Compound & Space group & System & Theory & Result \\
\hline
Na$_{3}$Ce$_{2}$NpTe$_{6}$ & C2/m & Np-237 Moessbauer spectrometry & r²SCAN+rVV10 & Np isomer shift relative to NpAl$_{2}$ 24 mm/s \\
C$_{2}$H$_{10}$F$_{10}$N$_{2}$Np$_{2}$ & C2/c & Np-237 Moessbauer spectrometry & r²SCAN+rVV10 & Np isomer shift relative to NpAl$_{2}$ -5 mm/s \\
NaNpO$_{4}$ & Cmmm & Np-237 Moessbauer spectrometry & r2SCAN & Np isomer shift relative to NpAl$_{2}$ -74 mm/s; neptunium nuclear quadrupole coupling e²Qq -257.48 mm/s; EFG V$_{zz}$ (Np) -132 ×10²¹ V/m²; Np quadrupolar asymmetry parameter η$_{Q}$ 0.58 \\
Li$_{3}$NpPu$_{2}$Se$_{6}$ & C2/m & Np-237 Moessbauer spectrometry & r2SCAN & Np isomer shift relative to NpAl$_{2}$ 22 mm/s \\
Rb$_{2}$Np$_{2}$PuSe$_{6}$ & C2/m & Np-237 Moessbauer spectrometry & r²SCAN+rVV10 & Np isomer shift relative to NpAl$_{2}$ 15 mm/s \\
Ni$_{2}$PdNpO$_{8}$ & Cmmm & Np-237 Moessbauer spectrometry & r2SCAN & Np isomer shift relative to NpAl$_{2}$ -62 mm/s \\
U$_{2}$NpO$_{6}$ & P$\bar{3}$m1 & Np-237 Moessbauer spectrometry & r2SCAN & Np isomer shift relative to NpAl$_{2}$ -1 mm/s \\
KCdNpBr$_{6}$ & P$\bar{3}$1c & Np-237 Moessbauer spectrometry & r2SCAN & Np isomer shift relative to NpAl$_{2}$ 29 mm/s \\